Calculated properties

Task: estimate the r²SCAN result for Na2NiCuAs2 (space group P-6m2).
Answer: cell volume V (Z = 1) 119.4 Å³

Q: What does PBEsol give for PtCu (space group Pm-3m, cubic)?
A: The volume of the unit cell is 26.38 Å³ and the number of formula units Z is 1.

Q: What does PBEsol give for defect chalcopyrite HgIn2Te4 (space group I-4, tetragonal)?
A: The unit cell volume (Z = 2) is 482.4 Å³.

Q: What does PBEsol give for MgCu2SiS4 (space group Pmn21, orthorhombic)?
A: The cell volume is 292.6 Å³ and the number of formula units Z is 2.

Q: What does PBEsol give for Ge2C (space group I-4m2, tetragonal)?
A: The cell volume (12 atoms) is 179.9 Å³.

Task: estimate the r2SCAN+rVV10 result for LiBiO2 (space group Fdd2, orthorhombic).
Answer: unit cell volume 434.6 Å³ and number of formula units Z 8

Q: What does r2SCAN+U give for TaVF6 (space group R-3m, rhombohedral)?
A: The unit cell volume (hexagonal axes, Z = 3) is 394.1 Å³.

Task: estimate the PET-OMAD-S (machine-learned potential) result for B2 IrAl.
Answer: unit cell volume 26.71 Å³ and number of atoms in the cell 2

Task: estimate the B3LYP result for Mg2CdZnO4 (space group I-42m, tetragonal).
Answer: unit cell volume 209.8 Å³ and number of formula units Z 2

Task: estimate the r²SCAN result for CaZnO2 (space group P3m1, trigonal).
Answer: conventional cell volume (4 atoms) 52.40 Å³

Q: What does r²SCAN give for FrClO4 (space group Pnma)?
A: The unit cell volume (Z = 4) is 492.5 Å³ and the volume per atom is 20.52 Å³.

Q: What does N12 give for Ni5CuSi4 (space group P4/mmm, tetragonal)?
A: The unit cell volume (Z = 1) is 111.8 Å³.

Q: What does r²SCAN give for TiAu2 (space group I4/mmm)?
A: The unit-cell volume (6 atoms) is 101.2 Å³.

Q: What does rev-vdW-DF2 give for BiSeI (space group Pnma, orthorhombic)?
A: The conventional cell volume (12 atoms) is 410.0 Å³ and the volume per atom is 34.17 Å³.

Task: estimate the r²SCAN result for SrPtGeSi2 (space group Fmm2).
Answer: unit cell volume 384.9 Å³ and number of atoms in the cell 20

Task: estimate the r2SCAN+rVV10 result for Mg2AgAlS4 (space group I-42m, tetragonal).
Answer: volume of the conventional unit cell 347.9 Å³ and number of atoms in the cell 16

Task: estimate the HSE06 result for CaCu2SiO4 (space group I-42m, tetragonal) (remark: doubtful: it relaxed to a cell whose proportions differ from the given one's by over 8%).
Answer: conventional cell volume (16 atoms) 193.2 Å³

Task: estimate the r²SCAN result for Mg2Pd2Al (space group I4/mmm, tetragonal).
Answer: cell volume (10 atoms) 164.5 Å³ and volume per atom 16.45 Å³

Q: What does r²SCAN give for Hf3TiC3N (space group Amm2, orthorhombic)?
A: The unit cell volume (Z = 2) is 187.1 Å³ and the volume per atom is 11.70 Å³.

Q: What does r²SCAN give for SmCd3 (space group P63/mmc, hexagonal)?
A: The unit cell volume is 585.1 Å³ and the number of formula units Z is 6.

Q: What does TPSS give for MnSnF6 (space group Fm-3m, cubic) (remark: not the ground state)?
A: The volume of the unit cell is 549.0 Å³ and the number of atoms in the cell is 32.

Q: What does optB88-vdW give for Li2InRhO4 (space group P2/m, monoclinic)?
A: The unit cell volume is 82.63 Å³ and the number of atoms in the cell is 8.

Q: What does r²SCAN give for Zr3Mg (space group Pmmm, orthorhombic)?
A: The cell volume is 91.39 Å³ and the number of atoms in the cell is 4.

Q: What does MACE-MPA-0 (machine-learned potential) give for GaAlO3 (space group R-3)?
A: The unit cell volume (hexagonal axes, Z = 6) is 280.2 Å³.